Ba₃SrCaO(O₂)₄ (P4/nmm)
functional: DFT-r2SCAN
unit cell volume (28 atoms): 442.7 Å³

Mg₂GeO₄ (P4₁22)
functional: DFT-r2SCAN
unit cell volume (28 atoms): 288.4 Å³
volume per atom: 10.30 Å³

TaWMo₂Si₈ (Cmm2)
functional: PBE+rVV10L
cell volume: 331.4 Å³
number of formula units Z: 2

BaMg₂AgAu (I4mm)
functional: DFT (LDA)
unit cell volume: 240.6 Å³
number of formula units Z: 2
volume per atom: 24.06 Å³